First-principles data

| formula | symmetry | functional | result |
|---|---|---|---|
| TiVO3 | No. 148 | r2SCANh | theoretical lowest direct bandgap 1.69 eV; density 4.72 g/cm3; E_hull (compound itself excluded from the hull) -31 meV atom⁻¹ |
| Mg3WN4 | Pmn21 | DFT-HSE06 | theoretical lowest direct bandgap 4.99 eV |
| K2Zn2AsP | No. 187 | DFT-HSE06 | theoretical lowest direct bandgap 1.39 eV; theoretical E_g (with SOC) 1.30 eV |
| Na6InF12 | No. 148 | DFT-HSE06 | theoretical lowest direct bandgap 3.11 eV |